First-principles data

MACE-MPA-0 (machine-learned potential) gives titanium monocarbide (P63/mmc) a cell volume V of 48.40 Å³, a number of atoms in the cell of 4 and a volume per atom of 12.10 Å³.